Simulation summary

formula & space group & method & result \\
\hline
Zr$_{5}$Mn$_{4}$Al & #47 & r²SCAN & avg. Bader charge (Zr) 0.72 e; avg. Bader charge (Mn) -0.68 e; avg. Bader charge (Al) -0.88 e \\
Pa3Tc2RhSn3 & P-6 & r²SCAN & atomic volume 21.2 Å³/atom \\